Crystal & Symmetry & System & Theory & Remark & Result & experimental value \\
\hline
Ga₂Sc₃N₅ & R3m & - & MACE-MPA-0 (machine-learned potential) & - & shear modulus (VRH average) 37.22 GPa; Young's modulus E in the Hill approximation 101.1 GPa; c11 192.9 GPa; c12 90.06 GPa; c13 76.07 GPa; c33 199.2 GPa & - \\
Cd₃Sn₂Se₂Te₃ & C2/m & under biaxial strain of -1.5% in the (001) plane & r2SCAN & - & length of lattice vector a 13.97 angstrom; lattice constant b 4.262 angstrom; cell parameter along the c axis 10.65 angstrom; D_calc 6.745 g/cm^3; average nearest-neighbour interatomic distance 2.868 angstrom; minimum first-shell coordination distance d_min of Cd 2.831 angstrom & - \\
TlIn3S5 & C2/m & (100) surface, ending in TlS over In, from the bulk band edges & HSE06 & - & surface ionization potential (IP) 6.52 eV & - \\
LiBi₃SiO₇ & P6₃ & nitrogen dopant on an oxygen site (N(O)) & r2SCAN & - & acceptor emission bandwidth at RT 0.57 eV & - \\
CrRu₂Ir₆ & C2/m & under biaxial strain of +1.6% in the (001) plane & HSE06 & - & calculated bandgap energy 0.00 eV & - \\
ScNbRu2 & P4/mmm & - & r2SCAN & - & color coordinate L* 80; a* (CIELAB colour) -1; CIELAB b* (+ yellow, − blue) 4; C* (CIELAB color) 4 & - \\
La₂(C₃H₂O₆)₃·6H₂O & R32 & - & r2SCAN+rVV10 & - & modulus of elasticity in shear 12.5 GPa; E 33.8 GPa; lateral contraction ratio ν 0.35; D_calc 2.28 g/cm^3; bulk modulus B 36.5 GPa; A^U 1.8 & - \\
Nd₂Pt₂O₇ & Fd3̄m & calculated at 300 K & r2SCAN & - & 50% quantile of the κL-weighted phonon frequency distribution for a 100 nm grain size 86 cm^-1; 90% quantile of the κL-weighted phonon frequency distribution for a 100 nm grain size 243 cm^-1 & - \\
Pd₄CuTe & Cmcm & - & r2SCAN & - & reflectivity at 450 nm 53 %; reflectivity at 550 nm 60 %; reflectivity at 633 nm 62 %; reflectivity at 650 nm 62 % & - \\
Rb₂NaCu₂F₇ & I4/mmm & - & r2SCAN & - & formation energy from the elements -2.40 eV/atom & - \\
zinc orthotitanate & Pbam & lattice parameters set to Zn₂HfO₄ values & DSH & - & calculated minimum direct band gap 4.765 eV & unstrained Zn2TiO4 (cubic inverse spinel, Fd-3m): optical gap 3.44 eV (direct Tauc plot, phase assigned within multiphase powder, diffuse reflectance Tauc plot) \\
KNa2P3O9 & P-1 & at 300 K & r2SCAN & - & lattice thermal conductivity κL of an individual 100 nm crystallite along the a axis 1.1 W m⁻¹ K⁻¹; lattice thermal conductivity along the b axis within a single 100 nm grain 0.91 W m⁻¹ K⁻¹; c-axis κph within one 100 nm crystallite 0.92 W m⁻¹ K⁻¹ & - \\
Ga₄SnSe₇ & Pc & - & r2SCAN+rVV10 and r2SCAN & - & elastic stiffness C46 0.2 GPa & - \\
Ti₂WAl₅ & Pmm2 & - & r2SCAN+rVV10 & - & calculated bandgap energy 0.00 eV & - \\
Ca₂TeF₂ & I4/mmm & calculated at 600 K & r2SCAN & - & cubic anharmonic force as a percentage of the harmonic force at classical thermal displacements 26; four-phonon share of heat-carrying phonon scattering in per cent 20; coherences' conductivity κC as a percentage of total lattice thermal conductivity 12 & - \\
β-gallium(III) oxide & C2/m & calcium–vacancy pair moving on the gallium sublattice, q = -4 & HSE06 & The guest and the vacancy have formal charges of one sign, so they may repel, and be kept together only by the definition; In r2SCAN a form with the empty site further from the guest, or the host further rearranged, lies up to 0.5 eV below the lowest compact form; The r2SCAN search in 90 sites also met a path whose top is at only about 1.8 eV & migration barrier Em in the [0 1 0] direction 2.16 eV; highest transition-state energy among solute hops 1.60 eV & - \\